{"formula": "Ga4Al3PAs6", "sg": "R3m", "case": "-1.5% uniaxial strain along [0001]", "xc": "GGA-PBEsol", "remark": "without LO-TO splitting", "highest phonon wavenumber at q = 0 (without LO–TO splitting) [cm-1]": 406}
{"formula": "In₃GaAl₂N₆", "sg": "P3m1, no. 156", "xc": "PET-OMAD-S (machine-learned potential)", "remark": "without LO-TO splitting", "highest phonon wavenumber at q = 0 (without LO–TO splitting) [cm-1]": 765}
{"formula": "BaSn₂O₃", "sg": "C2, no. 5", "xc": "r²SCAN", "remark": "without LO-TO splitting", "highest phonon wavenumber at q = 0 (without LO–TO splitting) [cm-1]": 633}
{"formula": "Zr₂SSeTe₂", "sg": "P3m1, no. 156", "case": "biaxially strained by -2% in the (0001) plane", "xc": "rVV10", "remark": "without LO-TO splitting", "highest phonon wavenumber at q = 0 (without LO–TO splitting) [cm-1]": 290}
{"formula": "SrCd4Se2S3", "sg": "Immm", "xc": "r²SCAN", "remark": "without LO-TO splitting", "highest phonon wavenumber at q = 0 (without LO–TO splitting) [cm-1]": 297}
{"formula": "Nb3W3Ge2Si", "sg": "P-62m", "xc": "GGA-PBEsol", "remark": "without LO-TO splitting", "highest phonon wavenumber at q = 0 (without LO–TO splitting) [cm-1]": 482}
{"formula": "SnZrI₆", "sg": "R3̄, no. 148", "xc": "r²SCAN", "remark": "without LO-TO splitting", "highest phonon wavenumber at q = 0 (without LO–TO splitting) [cm-1]": 159}
{"formula": "ScAs3S6", "sg": "R3m", "xc": "HSE06+D3(BJ)", "remark": "without LO-TO splitting", "highest phonon wavenumber at q = 0 (without LO–TO splitting) [cm-1]": 398}
{"formula": "TmAgSe₂", "sg": "P2₁2₁2₁, no. 19", "xc": "r²SCAN", "remark": "without LO-TO splitting", "highest phonon wavenumber at q = 0 (without LO–TO splitting) [cm-1]": 207}
{"formula": "antiperovskite Co₃CuN", "xc": "SOGGA11", "remark": "without LO-TO splitting", "highest phonon wavenumber at q = 0 (without LO–TO splitting) [cm-1]": 579}
{"formula": "BaIrRh", "sg": "Imma", "xc": "GGA-PBEsol", "remark": "without LO-TO splitting", "highest phonon wavenumber at q = 0 (without LO–TO splitting) [cm-1]": 187}
{"formula": "W₂V₂CN₃", "sg": "Cmmm, no. 65", "xc": "HSE", "remark": "without LO-TO splitting", "highest phonon wavenumber at q = 0 (without LO–TO splitting) [cm-1]": 801}
{"formula": "FeIrMnGa", "sg": "F4̄3m, no. 216", "xc": "SevenNet-0 (machine-learned potential)", "remark": "without LO-TO splitting", "highest phonon wavenumber at q = 0 (without LO–TO splitting) [cm-1]": 204}
{"formula": "Na₂SrMg(PO₄)₂", "sg": "C2/c, no. 15", "xc": "r²SCAN", "remark": "without LO-TO splitting", "highest phonon wavenumber at q = 0 (without LO–TO splitting) [cm-1]": 1175}
{"formula": "Ir₃PtAl₄", "sg": "Pmmm, no. 47", "xc": "HSE", "remark": "without LO-TO splitting", "highest phonon wavenumber at q = 0 (without LO–TO splitting) [cm-1]": 339}
{"formula": "ZrNiCuAl", "sg": "F-43m", "case": "+0.75% biaxial strain in the (001) plane", "xc": "MACE-MPA-0 (machine-learned potential)", "remark": "without LO-TO splitting", "highest phonon wavenumber at q = 0 (without LO–TO splitting) [cm-1]": 267}